- Ba3CdTa2O9 (space group P-3m1), Ta on Cd's site: r²SCAN with HSE06 band edges (remark: further charges may be stable) emission width at 300 K (hole capture at charge +2) 0.67 eV
- Cs3RbCr2Br9 (space group P-3m1): r²SCAN+U+rVV10 effective density of valence states at 300 K 7.7e+19 per cm³, distance to the next valence band of its spin 1.29 eV, distance to the valence top of the other spin 1.35 eV
- Na5ReO6 (space group C2/m): DFT-r2SCAN mean Bader charge (Na) 0.87 e, mean Bader charge (Re) 3.09 e, mean Bader charge (O) -1.24 e
- InCrO3 (space group R-3): r²SCAN+U other spins edge below the valence band top 1.48 eV, other spins edge above the conduction band bottom 0.13 eV
- Na7Al2Sb5 (space group P21/m): r²SCAN+rVV10 bulk modulus 30 GPa
- SnBrCl (space group Pnma): r²SCAN+rVV10 electron mass (along b) 0.29 m_e, electron mass (along c) 1.4 m_e, electron mass (along a) 2.4 m_e
- Rh4GaSb (space group Cmcm): DFT-r2SCAN permittivity at 633 nm (ε1) -2.8, permittivity at 633 nm (ε2) 34
- MgZn2S2Se (space group Imm2), (100) surface, 5.8 Å film: rev-vdW-DF2 (remark: doubtful: it includes the strain energy of another functional's geometry) surface energy 0.6 J/m2
- ScVPt2Sn2 (space group Pmn2_1): DFT-r2SCAN electron density of states mass 4.5 m_e, effective density of conduction states at 300 K 2.4e+20 per cm³, distance to the next conduction band of its spin 0.00 eV, hole mass 2.6 m_e, hole density of states mass 4.9 m_e, effective density of valence states at 300 K 2.8e+20 per cm³
- LiRuSe3 (space group R-3): SevenNet-l3i5 (machine-learned potential) elastic constant C44 6.69 GPa, Poisson's ratio (Hill average) 0.398, longitudinal speed of sound in a polycrystal 3.529 km/s, transverse speed of sound in a polycrystal 1.450 km/s, elastic Debye temperature 180.4 K
- K2ThW3O12 (space group R-3m): r²SCAN shifted to the HSE06 gap refractive index at 589 nm (across c) 2.14, refractive index at 589 nm (along c) 2.18
- PmAl3 (space group P63/mmc), (20-21) surface: DFT-r2SCAN surface energy 1.3 J/m2
- La3HfP4 (space group Cmmm): DFT-r2SCAN states at the Fermi level 0.24 per eV per atom
- Y2ZnInAl (space group P2_1/m): DFT-r2SCAN electrons per atom (filled shells, Y 4d) 2.2, band centre from the Fermi level (filled shells, Y 4d) -1.73 eV, electrons per atom (filled shells, Zn 3d) 9.9, band centre from the Fermi level (filled shells, Zn 3d) -7.46 eV, electrons per atom (filled shells, In 5s) 1.1, band centre from the Fermi level (filled shells, In 5s) -5.95 eV
- PbTiO3 (space group P2_1/m), at 300 kelvin: DFT-r2SCAN lattice thermal conductivity (a) 2.1 W/(m K), lattice thermal conductivity (b) 3.9 W/(m K), lattice thermal conductivity (c) 1.5 W/(m K); vs experiment: PbTiO3 (P4mm): thermal conductivity = 2 W/(m K) (single crystal)
- TiRu3Al2 (space group P4/mmm): DFT-r2SCAN absorption of a small sphere in water (400 to 700 nm) 8.8 μm²/μm³, absorption of a small sphere in water (700 to 1350 nm) 10 μm²/μm³